Computed values

Crystal; Space group; Method; Result
tetragonal Ru4Al; #87; PBEsol+DMFT; electronic specific-heat coefficient γ 16.150 mJ/(mol K²)
cubic HfSb; #198; r²SCAN; "Cv (T = 50 K) 19.8 J/(mol K); Cv (T = 100 K) 37.8 J/(mol K); Cv (T = 200 K) 46.4 J/(mol K); Cv (T = 298 K) 48.2 J/(mol K); Cv (T = 600 K) 49.4 J/(mol K); Cv (T = 1000 K) 49.8 J/(mol K)"
cubic WAl6Ge; #200; r²SCAN; "energy above hull (E_hull) 50 meV per atom; cohesive energy 4.26 eV per atom; total density of states (TDOS) at EF 0.31 per eV per atom; band-structure Sommerfeld coefficient γ_band 5.84 mJ/(mol K²); density 5.57 g/cm^3; ΔEf with SOC -0.078 eV per atom"
AuIn2 crystal; -; r²SCAN; "volume change relative to the constituent elements 1.14 %; formation energy relative to the pure elements -90.33 kJ/mol; reaction energy for formation from competing phases -55.62 kJ/mol; modulus of elasticity 62.700 GPa; B0 67.5 GPa; elastic shear modulus 23.3 GPa"
rhombohedral CaBi2PdO6; #146; r²SCAN; "phonon entropy Sph(50 K) 27 J/(mol K); phonon entropy Sph(100 K) 75 J/(mol K); phonon entropy Sph(200 K) 168 J/(mol K); phonon entropy Sph(298 K) 243 J/(mol K); phonon entropy Sph(600 K) 399 J/(mol K); phonon entropy Sph(1000 K) 522 J/(mol K)"
Ca3La2Au2; C2/m; r²SCAN; "energy above hull (E_hull) 47 meV per atom; cohesive energy 3.51 eV per atom; total density of states (TDOS) at EF 0.78 per eV per atom; band-structure Sommerfeld coefficient γ_band 12.81 mJ/(mol K²); density 5.83 g/cm^3; ΔEf with SOC -0.531 eV per atom"
tetragonal ordered Ga0.2Al0.8As; #119; GGA-PBEsol; "lowest optical phonon frequency at Γ (imaginary shown as negative) 63.91 1/cm; average electronic part of the relative permittivity 10.34; directionally averaged linear coefficient of thermal expansion (CTE) at 300 K 3.622 ppm/K; thermodynamic Grüneisen parameter γth at 300 K 0.481; Cp at 300 K 44.66 J/(mol K); 298.15 K entropy 59.04 J/(mol K)"
monoclinic CuSc2O3(TeO3); #14; PET-OMat, harmonic, on a structure that the potential relaxed and DFT didn't; "edge ratio ν_high/ν_low of the lowest-lying vibrational band gap predicted by an ML potential (1 for a gapless spectrum) 1; zero-point energy from a machine-learned potential 60.0 meV per atom; MLIP vibrational entropy S_vib at 298 K 210 J/(mol K)"